Crystal  Space group  Functional  Real relative permittivity (n² − k²) at 633 nm  Imaginary part of the dielectric constant at a wavelength of 633 nm
SrIrPdGaSn  P4/nmm  r2SCAN meta-GGA  -7.6  14
Mg8Ni4B  Fd-3m  r2SCAN meta-GGA  -11  27
Sc3HfZn2  P4/mmm  r2SCAN meta-GGA  -0.33  15
Ca2Rh4ZnAs3  P-4m2  r2SCAN meta-GGA  -4.0  17